The (001) surface plane of CrAl2 (I41/amd) (5.8 Å thin film) was studied in PBEsol+DMFT, where its maximum long-time d-shell magnetic moment in the paramagnetic phase equals 3.565 μ_B and its maximum equal-time d-shell moment equals 3.777 μ_B.

Within PBEsol+DMFT, Zr6NiSe2 (P-62m) is found to have a maximum long-time d-shell magnetic moment in the paramagnetic phase of 0.061 μ_B, a maximum equal-time d-shell moment of 1.075 μ_B and a quasiparticle mass renormalisation of 1.037.